| formula | symmetry | case | theory | result |
|---|---|---|---|---|
| trigonal strontium aluminum tin oxide Sr3Al2SnO9 | P-3m1, trigonal | - | r2SCAN | first-neighbor distance r(Al–O) 1.88 Å; first-neighbor distance r(Sn–O) 2.03 Å; first-neighbor distance r(Sr–O) 2.73 Å |
| trigonal zirconium platinum sulfide Zr2PtS6 | P-3m1, trigonal | [1-100] axis strained uniaxially by +1% | LDA | V/N 19.8 Å³/atom |
| tetragonal intermetallic Nb3Mo2Rh | P4/mmm, tetragonal | - | SG4 | computed bandgap 0.00 eV |
| cubic intermetallic LuIr2 | Fd-3m, cubic | - | PBEsol+SOC | energy of the highest-frequency phonon mode 30 meV |
| 9R-barium ruthenate | - | Se_O (site 1 of 2), sublattice concentration 1/18 | PBEsol | electronic DOS in a window of about ±0.4 eV centered on the Fermi energy 0.593 states/eV per atom |
| RuGe | Pm-3m | - | r2SCAN | spectral reflectance R(λ) at 450 nm 56 %; spectral reflectance R(λ) at 550 nm 46 %; spectral reflectance R(λ) at 633 nm 44 %; spectral reflectance R(λ) at 650 nm 44 % |
| hexagonal ordered Al0.75Ga0.25N | P63mc, hexagonal | - | PET-OMat-S (machine-learned potential) | direction-averaged lattice contribution to the thermal conductivity at 300 K 98.67 W/m-K; κL perpendicular to c at 300 K 95.85 W/m-K; c-axis κ_lat at 300 K 104.3 W/m-K; direction-averaged lattice contribution to the thermal conductivity at 300 K with every element isotopically pure 102.8 W/m-K |
| rhombohedral yttrium orthoferrite | R-3c, rhombohedral | - | r2SCAN+U | E(VB) − E(VB−1) in the spin channel of the valence-band maximum 0.21 eV |
| Ba2AlSbSe5 | Cmc21 | - | r2SCAN+rVV10 | V/N 29.2 Å³/atom |
| orthorhombic calcium nickel phosphide Ca2Ni7P4 | Pmn21, orthorhombic | - | r2SCAN | first-neighbor distance r(Ni–P) 2.13 Å; first-neighbor distance r(Ca–P) 2.82 Å |
| cubic intermetallic ZrNiPdGa | F-43m, cubic | - | r2SCAN | plasma frequency ωp 4.32 eV; Fermi velocity vF (rms) 3.87 ×10⁵ m/s; ρ0λ product 10.8 ×10⁻¹⁶ Ω m² |
| tetragonal intermetallic Fe2CoAl | P4mm, tetragonal | - | r2SCAN | Fe 3d orbital occupancy per atom 6.8; centroid of the occupied Fe 3d PDOS (EF = 0) -2.68 eV; Co 3d orbital occupancy per atom 7.9; centroid of the occupied Co 3d PDOS (EF = 0) -2.39 eV; Al 3p orbital occupancy per atom 2.6; centroid of the occupied Al 3p PDOS (EF = 0) -4.06 eV |